When LiAsF6·3H2O [P63mc] is calculated with r2SCAN meta-GGA, the refractive indices for light polarised (across c) is 1.427 and the refractive indices for light polarised (along c) is 1.403.